DFT results

Task: estimate the HSE06 hybrid DFT result for Si 2p3/2 in cubic Ca2TiSiO6 [Fm-3m].
Answer: core-level binding energy referenced to the VBM 99.29 eV

Q: What does HSE06 hybrid DFT give for the Al 2p3/2 core level of monoclinic AlNbO4 [C2/m]?
A: The core-level binding energy referenced to the VBM is 70.55 eV.

Q: What does HSE06 hybrid DFT give for Al 2p3/2 in triclinic AlVO4 [P-1]?
A: The core-level binding energy referenced to the VBM is 70.92 eV.

Q: What does r2SCAN meta-GGA give for Si 2p in monoclinic SrAl2Si2O8 [C2/c] (reference: silicon, in space group 227)?
A: The core-level binding energy referenced to the VBM is 99.38 eV, the XPS chemical shift is 0.59 eV, the initial-state component of the XPS chemical shift is -1.99 eV and the screening correction to the initial-state core-level shift is 2.59 eV.

Q: What does r2SCAN meta-GGA give for the O 1s core level of TlAgTeO3 [Iba2] (reference: IrO2, in space group 136)?
A: The core-level binding energy referenced to the VBM is 528.66 eV, the XPS chemical shift is -1.34 eV, the initial-state component of the XPS chemical shift is -2.27 eV and the screening correction to the initial-state core-level shift is 0.93 eV.

Task: estimate the r2SCAN meta-GGA result for Sr 3d in rhombohedral Sr4PdO6 [R-3c] (reference: strontium, in space group 225).
Answer: core-level binding energy referenced to the VBM 131.32 eV, XPS chemical shift -2.88 eV, initial-state component of the XPS chemical shift -4.38 eV and screening correction to the initial-state core-level shift 1.50 eV

Task: estimate the HSE06 hybrid DFT result for Mg 2p3/2 in orthorhombic MgVO3 [Cmcm].
Answer: core-level binding energy referenced to the VBM 48.22 eV

Task: estimate the HSE06 hybrid DFT result for S 2p3/2 in alpha-SnS [Pnma].
Answer: core-level binding energy referenced to the VBM 160.83 eV

Q: What does HSE06 hybrid DFT give for the O 1s core level of La2NiO4 [I4/mmm]?
A: The core-level binding energy referenced to the VBM is 527.40 eV.

Task: estimate the r2SCAN meta-GGA result for O 1s in rhombohedral Cs2Zr(IO3)6 [R-3] (reference: IrO2, in space group 136).
Answer: core-level binding energy referenced to the VBM 528.47 eV, XPS chemical shift -1.53 eV, initial-state component of the XPS chemical shift -3.07 eV and screening correction to the initial-state core-level shift 1.54 eV

Task: estimate the r2SCAN meta-GGA result for In 3d in rhombohedral InGaO3 [R-3] (reference: indium, in space group 139).
Answer: core-level binding energy referenced to the VBM 442.45 eV, XPS chemical shift -1.45 eV, initial-state component of the XPS chemical shift -3.15 eV and screening correction to the initial-state core-level shift 1.70 eV

Task: estimate the r2SCAN meta-GGA result for the P 2p core level of chalcopyrite InGaP2 [I-42d] (reference: CoP, in space group 62).
Answer: core-level binding energy referenced to the VBM 127.77 eV, XPS chemical shift -1.73 eV, initial-state component of the XPS chemical shift -2.11 eV and screening correction to the initial-state core-level shift 0.38 eV

Q: What does HSE06 hybrid DFT give for O 1s in monoclinic Sr3W2O9 [C2/c]?
A: The core-level binding energy referenced to the VBM is 526.57 eV.

Task: estimate the HSE06 hybrid DFT result for P 2p3/2 in rhombohedral ZnIn4P4S [R3m].
Answer: core-level binding energy referenced to the VBM 127.87 eV

Task: estimate the HSE06 hybrid DFT result for Rb 3d5/2 in trigonal Rb2ZrF6 [P-3m1].
Answer: core-level binding energy referenced to the VBM 103.90 eV

Q: What does r2SCAN meta-GGA give for O 1s in scheelite CaWO4 (reference: IrO2, in space group 136)?
A: The core-level binding energy referenced to the VBM is 528.14 eV, the XPS chemical shift is -1.86 eV, the initial-state component of the XPS chemical shift is -3.50 eV and the screening correction to the initial-state core-level shift is 1.64 eV.